Calculated properties

RbYZnS3 (Cmcm) by r²SCAN+rVV10 => maximum n⁷p²/(ρv) for Brillouin scattering 509.8 10⁻⁹ m² s/kg, dn_avg/dP 23.91 10⁻³ per GPa, largest stress-optical coefficient 11.11 per TPa, maximum acousto-optic figure of merit M_2 for longitudinal waves 28.7 10⁻¹⁵ s³/kg
ThNBr (P4/nmm, No. 129) by r²SCAN => maximum n⁷p²/(ρv) for Brillouin scattering 872 10⁻⁹ m² s/kg, dn_avg/dP 117.86 10⁻³ per GPa, largest stress-optical coefficient 130.05 per TPa, maximum acousto-optic figure of merit M_2 for longitudinal waves 1045.86 10⁻¹⁵ s³/kg